Computed values

PBE run on InBN2 [Pmmn] finished: volume of the conventional unit cell = 96.17 Å³, number of atoms in the cell = 8
vdW-DF2 run on K3GdF6 [P21/c] finished: volume of the conventional unit cell = 395.2 Å³, number of formula units Z = 2, volume per atom = 19.76 Å³